DFT results

NbMoSn4 in I4/mcm, Sb substituting for Sn, 1 in 16 by DFT (PBEsol) => density of states within about 0.4 eV of the Fermi level 0.582 states/eV per atom
Mn2FeGe in No. 216 by DFT (PBEsol) (remark: doubtful) => density of states within about 0.4 eV of the Fermi level 0.650 states/eV per atom, largest spin moment on one atom 2.411 μB
Zr8Co3Ni in No. 89 by HSE06 hybrid DFT => density of states within about 0.4 eV of the Fermi level 0.741 states/eV per atom, highest zone-centre vibration of the computed cell 230.7 cm⁻¹, energy of mixing from Zr2Co and Zr2Ni in the I4/mcm structure 6.405 meV/atom
TaPt2Pd in No. 59, Zr dopant on a Ta site (Zr(Ta)), 1 in 8 by HSE06 hybrid DFT => density of states within about 0.4 eV of the Fermi level 0.345 states/eV per atom
Ti2Ag in No. 69 by DFT (PBEsol) => density of states within about 0.4 eV of the Fermi level 0.807 states/eV per atom
GaInNAs in No. 31 by DFT (PBEsol) => density of states within about 0.4 eV of the Fermi level 0.032 states/eV per atom, shear modulus (Hill average) 45.92 GPa, Young's modulus (Hill average) 118.5 GPa, highest zone-centre vibration of the computed cell 564.3 cm⁻¹, Poisson's ratio (Hill average) 0.290, Vickers hardness (empirical estimate) 6.934 GPa
W3TiS6Te2 in No. 44 by rVV10 => density of states within about 0.4 eV of the Fermi level 0.410 states/eV per atom
LaYZnAl in Imm2 by r2SCAN meta-GGA => density of states within about 0.4 eV of the Fermi level 0.695 states/eV per atom
Ti4Mn3Pd in No. 123 by BEEF-vdW => density of states within about 0.4 eV of the Fermi level 0.800 states/eV per atom, spin polarisation near the Fermi level -16.37 %, largest spin moment on one atom 0.351 μB
Ti5Pb3 in No. 193, on the lattice of Ti5Sn3 by rev-vdW-DF2 => density of states within about 0.4 eV of the Fermi level 1.031 states/eV per atom
Sn8Si7C in No. 1, Co dopant on a Si site (Co(Si)) (site 7 of 7), 1 in 14 by HSE06 hybrid DFT => density of states within about 0.4 eV of the Fermi level 0.136 states/eV per atom
BaCaIr2N2 in No. 115, neutral N self-interstitial (N(i)), 24-atom cell by DFT-LDA (remark: doubtful) => density of states within about 0.4 eV of the Fermi level 0.357 states/eV per atom